DFT results

Crystal, Space group, Method, Result, lab value
Na₂HgNiF₆, P2₁/c, r2SCAN+U, Néel temperature 3.0 K; mean-field ordering temperature 5.3 K; Weiss temperature θW -8.4 K; magnon band width 2.0 meV; maximum magnon velocity v_max 1.2 km s⁻¹, -
Pb3FeF9·H2O, P-1, r2SCAN+U, Néel temperature 2.1 K; mean-field ordering temperature 4.7 K; Weiss temperature θW -5.9 K; magnon band width 0.52 meV, -
Ti₄WPd₃, P4/mmm, DFT-r2SCAN, Néel temperature 149 K; mean-field ordering temperature 262 K; Weiss temperature θW 201 K; magnon band width 305 meV, -
FeAl2O4, I41/amd, r2SCAN+U, Néel temperature 24 K; mean-field ordering temperature 47 K; Weiss temperature θW -71 K; magnon band width 6.0 meV; maximum magnon velocity v_max 1.8 km s⁻¹, "FeAl2O4 (spinel, Fd-3m): Néel temperature = 12 K, Curie-Weiss temperature = -144 K (paramagnetic susceptibility)"
Ca₂TiMoO₆, P-1, r2SCAN+U, Néel temperature 98 K; mean-field ordering temperature 219 K; Weiss temperature θW 120 K; magnon band width 111 meV; maximum magnon velocity v_max 13 km s⁻¹; min. magnon speed 3.7 km s⁻¹, -
Ca₂LaRuO₆, P2₁/c, DFT-r2SCAN, Néel temperature 25 K; mean-field ordering temperature 44 K; Weiss temperature θW -103 K; magnon band width 13 meV; maximum magnon velocity v_max 8.9 km s⁻¹; min. magnon speed 2.0 km s⁻¹, Néel temperature = 11.5 K (double perovskite)
HfGeVO6, P42nm, r2SCAN+U, Néel temperature 9.5 K; mean-field ordering temperature 14 K; Weiss temperature θW -14 K; magnon band width 9.0 meV; maximum magnon velocity v_max 4.6 km s⁻¹; min. magnon speed 2.3 km s⁻¹, -
MnP₂S₆, C2, r2SCAN+rVV10, Néel temperature 96 K; mean-field ordering temperature 169 K; Weiss temperature θW 164 K; magnon band width 43 meV, -
Rb₃PbNi₂F₉, P-3m1, r2SCAN+U, Néel temperature 59 K; mean-field ordering temperature 106 K; Weiss temperature θW -106 K; magnon band width 27 meV; maximum magnon velocity v_max 10 km s⁻¹; min. magnon speed 7.3 km s⁻¹, -
AgOsCl₆, P4₂/m, DFT-r2SCAN, Néel temperature 36 K; mean-field ordering temperature 97 K; Weiss temperature θW -129 K; magnon band width 19 meV; maximum magnon velocity v_max 13 km s⁻¹, -
BaLaNiTe₃, Cmcm, r2SCAN+rVV10, Néel temperature 12 K; mean-field ordering temperature 31 K; Weiss temperature θW -10 K; magnon band width 21 meV; maximum magnon velocity v_max 7.3 km s⁻¹, -
Ba2YWO6, R-3m, r2SCAN+U, Néel temperature 11 K; mean-field ordering temperature 16 K; Weiss temperature θW -2.6 K; magnon band width 12 meV; maximum magnon velocity v_max 5.1 km s⁻¹; min. magnon speed 2.7 km s⁻¹, -